DFT results

At the DFT (r2SCAN) level, the 99Ru Mössbauer resonance in orthorhombic V₂Ru₂Ga (Cmcm, orthorhombic) shows a ⟨δ⟩ relative to Ru metal of -0.16 mm/s.
At the DFT (r2SCAN) level, the 99Ru Mössbauer resonance in monoclinic ordered RuSe₀.₅S₁.₅ (P2₁, monoclinic) shows a ⟨δ⟩ relative to Ru metal of -0.49 mm/s.